formula  symmetry  case  theory  energy of cleavage [J m⁻²]
Ni₂PTe₂  P6₃/mmc  isolated sheet, 2 monolayers  rVV10  0.50
UO2F2  R-3m  sheet, 1 layer  rVV10+SOC  0.25
ScTeI  Pmmn  sheet, 1 layer  HSE06+D3  0.16
PS₄Sc  P1̄  isolated sheet, 2 monolayers  rVV10  0.33
ordered Hf₀.₂₅Zr₀.₅Ti₀.₂₅S₂  Pm  isolated sheet, 2 monolayers  r²SCAN+D3(BJ)  0.38
AtNTh  P4/nmm  isolated sheet, 3 monolayers  PET-MAD-S 1.6+D3(BJ) (machine-learned potential)  0.37
Br₃LiSn  Cmc2₁  isolated sheet, 1 monolayer  LDA  0.17
As₂SeTe₂  R3̄m  isolated sheet, 1 monolayer  HSE06+D3  0.26
BSe  R3̄m  isolated sheet, 4 monolayers  PET-OMAD-S+D3(BJ) (machine-learned potential)  0.55